Computed values

CrB-type tantalum monoboride; PBE; density: 14.02 g/cm³; energy above competing phases: -64 meV/atom; cohesive energy: 8.01 eV/atom; states at Fermi level: 0.22 per eV per atom; vs observed: density = 14 g/cm³ (ceramic, listed as bulk density)
WMn2B2 (space group Pmc2_1, orthorhombic); r2SCAN; volume: 9.9 Å³/atom
HfAuBe (space group P-62m); r2SCAN; density: 13.20 g/cm³; energy above competing phases: 100 meV/atom; cohesive energy: 4.91 eV/atom; states at Fermi level: 0.53 per eV per atom
MgCd2Te3 (space group P3m1); LDA; volume: 32.4 Å³/atom